| crystal | symmetry | functional | unit cell volume [Å³] | number of formula units Z |
|---|---|---|---|---|
| Y2PBr2 | P-3m1 | r²SCAN+rVV10 | 134.9 | 1 |